Formula & Symmetry & Theory & Result \\
\hline
SrCa3Pd8 & R3m & DFT-r2SCAN & plasma frequency ωp 3.27 eV; √⟨v_F²⟩ 3.78 ×10⁵ m/s; ρ0λ product 19.7 ×10⁻¹⁶ Ω m²; lowest plasma frequency ωp 3.21 eV; maximum plasma frequency 3.30 eV; product of resistivity and electron mean free path along the most favourable axis 19.5 ×10⁻¹⁶ Ω m² \\
La2Ru2Ga3 & P-1 & DFT-r2SCAN & plasma frequency ωp 3.09 eV; √⟨v_F²⟩ 3.94 ×10⁵ m/s; ρ0λ product 22.5 ×10⁻¹⁶ Ω m²; lowest plasma frequency ωp 2.60 eV; maximum plasma frequency 3.56 eV; product of resistivity and electron mean free path along the most favourable axis 18.0 ×10⁻¹⁶ Ω m² \\
CaY6S8 & Fm-3m & DFT-r2SCAN & plasma frequency ωp 4.70 eV; √⟨v_F²⟩ 9.05 ×10⁵ m/s; ρ0λ product 20.6 ×10⁻¹⁶ Ω m² \\
La3Cu2In & P4/mmm & DFT-r2SCAN & plasma frequency ωp 4.00 eV; √⟨v_F²⟩ 4.53 ×10⁵ m/s; ρ0λ product 15.6 ×10⁻¹⁶ Ω m²; lowest plasma frequency ωp 3.97 eV; maximum plasma frequency 4.06 eV; product of resistivity and electron mean free path along the most favourable axis 14.9 ×10⁻¹⁶ Ω m² \\
Au5In3 & Cmmm & DFT-r2SCAN & plasma frequency ωp 7.55 eV; √⟨v_F²⟩ 10.7 ×10⁵ m/s; ρ0λ product 10.1 ×10⁻¹⁶ Ω m²; lowest plasma frequency ωp 6.88 eV; maximum plasma frequency 8.07 eV; product of resistivity and electron mean free path along the most favourable axis 9.09 ×10⁻¹⁶ Ω m² \\
Er2RhSi3 & P63/mmc & DFT-r2SCAN & plasma frequency ωp 2.81 eV; √⟨v_F²⟩ 4.87 ×10⁵ m/s; ρ0λ product 32.6 ×10⁻¹⁶ Ω m²; lowest plasma frequency ωp 2.80 eV; maximum plasma frequency 2.84 eV; product of resistivity and electron mean free path along the most favourable axis 29.1 ×10⁻¹⁶ Ω m² \\
Ir5PtAl6 & Cmmm & DFT-r2SCAN & plasma frequency ωp 5.45 eV; √⟨v_F²⟩ 8.25 ×10⁵ m/s; ρ0λ product 14.4 ×10⁻¹⁶ Ω m²; lowest plasma frequency ωp 4.19 eV; maximum plasma frequency 7.31 eV; product of resistivity and electron mean free path along the most favourable axis 7.32 ×10⁻¹⁶ Ω m² \\
GdYRh2Ga & Imm2 & DFT-r2SCAN & plasma frequency ωp 3.16 eV; √⟨v_F²⟩ 3.99 ×10⁵ m/s; ρ0λ product 22.0 ×10⁻¹⁶ Ω m²; lowest plasma frequency ωp 2.19 eV; maximum plasma frequency 4.28 eV; product of resistivity and electron mean free path along the most favourable axis 13.9 ×10⁻¹⁶ Ω m² \\
CaNiRuB2 & I-4m2 & DFT-r2SCAN & plasma frequency ωp 2.01 eV; √⟨v_F²⟩ 3.93 ×10⁵ m/s; ρ0λ product 51.4 ×10⁻¹⁶ Ω m²; lowest plasma frequency ωp 0.68 eV; maximum plasma frequency 2.41 eV; product of resistivity and electron mean free path along the most favourable axis 36.2 ×10⁻¹⁶ Ω m² \\
LaIr2Sn2 & P21/m & DFT-r2SCAN & plasma frequency ωp 3.30 eV; √⟨v_F²⟩ 3.69 ×10⁵ m/s; ρ0λ product 18.7 ×10⁻¹⁶ Ω m²; lowest plasma frequency ωp 1.92 eV; maximum plasma frequency 4.34 eV; product of resistivity and electron mean free path along the most favourable axis 11.1 ×10⁻¹⁶ Ω m² \\
Sr2Pt4BiAs3 & P-4m2 & DFT-r2SCAN & plasma frequency ωp 3.83 eV; √⟨v_F²⟩ 5.13 ×10⁵ m/s; ρ0λ product 19.1 ×10⁻¹⁶ Ω m²; lowest plasma frequency ωp 2.81 eV; maximum plasma frequency 4.25 eV; product of resistivity and electron mean free path along the most favourable axis 15.2 ×10⁻¹⁶ Ω m² \\
MoZn & I4/mmm & DFT-r2SCAN & plasma frequency ωp 4.03 eV; √⟨v_F²⟩ 5.39 ×10⁵ m/s; ρ0λ product 18.2 ×10⁻¹⁶ Ω m²; lowest plasma frequency ωp 2.88 eV; maximum plasma frequency 4.50 eV; product of resistivity and electron mean free path along the most favourable axis 15.3 ×10⁻¹⁶ Ω m² \\